Computed values

r2SCAN predicts that Cd2Co3O8 (C2/m, no. 12) has a density of 6.28 g/cc and an E_coh of 4.19 eV atom⁻¹.
r2SCAN gives LuBiF6 (P21/m) a volume per atom of 12.8 Å³ per atom.